Computed values

Q: What does SevenNet-0 (machine-learned potential) give for TaSi₄Ge₅ (No. 119)?
A: The cell volume V is 446.5 Å³ and the number of atoms in the cell is 20.

Task: estimate the DFT-PBEsol result for Co₂Pd₃Si₁₀ (No. 139).
Answer: cell volume V (Z = 2) 429.6 Å³

Q: What does DFT-r2SCAN give for AgAsS (No. 62)?
A: The cell volume V is 280.5 Å³, the number of atoms in the cell is 12 and the volume per atom is 23.38 Å³.

Q: What does revPBE+D3(BJ) give for InPbS₂ (No. 123)?
A: The cell volume V (4 atoms) is 95.84 Å³ and the volume per atom is 23.96 Å³.

Q: What does r2SCAN+rVV10 give for LaPt₃S₄ (No. 47)?
A: The cell volume V (8 atoms) is 153.8 Å³ and the volume per atom is 19.23 Å³.

Task: estimate the DFT-r2SCAN result for Li₃Ga₃Te₂O₁₂ (No. 3).
Answer: cell volume V 221.4 Å³, number of formula units Z 1 and volume per atom 11.07 Å³

Q: What does CHGNet 0.3.0 (machine-learned potential) give for MgMoF₆ (No. 148)?
A: The cell volume V (hexagonal axes) is 349.0 Å³ and the number of formula units Z is 3.

Q: What does r2SCAN+rVV10 give for Nb₂O₂BrF₅ (No. 1)?
A: The cell volume V (10 atoms) is 175.9 Å³.

Q: What does PBE+D3(BJ) give for BAl₂As₃ (No. 156)?
A: The cell volume V (Z = 1) is 118.4 Å³.

Q: What does SevenNet-0 (machine-learned potential) give for orthorhombic perovskite sodium antimonate?
A: The cell volume V is 236.0 Å³, the number of atoms in the cell is 20 and the volume per atom is 11.80 Å³.

Task: estimate the DFT-PBEsol result for Pb2ZrTiO6 (I4mm).
Answer: cell volume V 266.0 Å³, number of atoms in the cell 20 and volume per atom 13.30 Å³

Task: estimate the r2SCAN+rVV10 result for Rb₅K₂Ag₈V₅O₂₀ (No. 5).
Answer: cell volume V 1283 Å³ and number of atoms in the cell 80

Task: estimate the PET-MAD-S 1.6 (machine-learned potential) result for cadmium sulphide (No. 160).
Answer: cell volume V (hexagonal axes, Z = 9) 456.6 Å³

Task: estimate the r2SCAN+rVV10 result for Tl₃FeF₆ (No. 14).
Answer: cell volume V (20 atoms) 355.8 Å³

Q: What does PET-OMat-S (machine-learned potential) give for La₂RuPtSi₆ (No. 38)?
A: The cell volume V (Z = 2) is 367.3 Å³ and the volume per atom is 18.36 Å³.

Q: What does DFT-PBEsol give for YScIn₂N₄ (No. 119)?
A: The cell volume V (16 atoms) is 203.7 Å³.